β-Li$_{3}$N; PBEsol; directionally averaged hole effective mass (harmonic mean) 1.146 m_0; isotropic shear modulus μ (Hill approximation) 47.76 GPa; polycrystalline Young's modulus (Hill) 116.3 GPa; elastic stiffness c11 132.3 GPa; elastic stiffness c12 52.76 GPa
ordered In$_{0.5}$Ga$_{0.5}$N (P3m1); PBE; directionally averaged hole effective mass (harmonic mean) 0.163 m_0
Mg$_{2}$H$_{3}$F (Imma); PBE; directionally averaged hole effective mass (harmonic mean) 1.164 m_0; mixing energy relative to MgF$_{2}$ and MgH$_{2}$ in the P42/mnm structure 19.35 meV atom⁻¹
beta-GaS (P63/mmc), sheet, 2 layers; r²SCAN+D3(BJ) (remark: doubtful); directionally averaged hole effective mass (harmonic mean) 4.328 m_0
Ca$_{2}$AsI (R$\bar{3}$m); TASK; directionally averaged hole effective mass (harmonic mean) 0.756 m_0
ZrMoO$_{5}$ (I4mm), at a pressure of 12 GPa; PBEsol (remark: doubtful); directionally averaged hole effective mass (harmonic mean) 1.695 m_0
ordered Mg$_{0.75}$Zn$_{0.25}$O (Pm$\bar{3}$m), (001)-plane biaxial strain: -3%, cell clamped out of plane; PBEsol (remark: doubtful); directionally averaged hole effective mass (harmonic mean) 0.855 m_0
K$_{3}$Mo$_{2}$O$_{7}$Cl (P6$_{3}$/mmc); AM05; directionally averaged hole effective mass (harmonic mean) 8.890 m_0
ScAlGaN3 (P3m1); LAK; directionally averaged hole effective mass (harmonic mean) 0.736 m_0
PbCaTi2O6 (I-42m), on the lattice of PbCaHf2O6; WC (remark: doubtful); directionally averaged hole effective mass (harmonic mean) 1.772 m_0
alpha-LiAlO$_{2}$, at a pressure of 12 GPa; PBE+D3(BJ); directionally averaged hole effective mass (harmonic mean) 1.692 m_0
Cd$_{3}$HgS$_{2}$Se$_{2}$ (Pm); GLLB-SC; directionally averaged hole effective mass (harmonic mean) 0.241 m_0
half-Heusler HfPtGe; GLLB-SC; directionally averaged hole effective mass (harmonic mean) 0.308 m_0
ordered In$_{0.75}$Ga$_{0.25}$N (R$\bar{3}$m); WC (remark: doubtful: the gap is so narrow that the bands may be inverted); directionally averaged hole effective mass (harmonic mean) 0.603 m_0
ZnGeN$_{2}$ (R$\bar{3}$m), biaxial ε$_{∥}$ = +1.2%, (0001) plane; PBE; directionally averaged hole effective mass (harmonic mean) 0.643 m_0; energy relative to the unstrained structure 4.145 meV atom⁻¹; half-trace of the in-plane stress tensor (compression negative) 5.261 GPa
antifluorite Rb$_{2}$S (Fm$\bar{3}$m), at a pressure of 6 GPa; r²SCAN+rVV10 (remark: doubtful); directionally averaged hole effective mass (harmonic mean) 2.017 m_0